Calculated properties

crystal; symmetry; system; method; result
SrPd₉Pt₃; C2/m; -; r²SCAN; "Pd 4d PDOS per atom integrated over occupied states 9.3; normalized first moment of the occupied Pd 4d projected density of states about EF -2.37 eV; Pt 5d PDOS per atom integrated over occupied states 8.9; normalized first moment of the occupied Pt 5d projected density of states about EF -3.24 eV"
AgWSbO₆; P-31c; 300 K; r²SCAN; "phonon frequency at 50% of cumulative κ_lat (grain size 100 nm) 61 cm^-1; phonon frequency at 90% of cumulative κ_lat (grain size 100 nm) 258 cm^-1"
Rh₂Zn₃; P4/m; -; r²SCAN; "rhodium electric field gradient (Vzz) -2.60 ×10²¹ V/m²; rhodium electric field gradient (EFG) asymmetry parameter 0.04"
HgMgZn2SeTe3; Pm; -; HSE06; "avg. distance from Zn to its 4 NNs 2.646 Å; avg. distance from Mg to its 4 NNs 2.722 Å"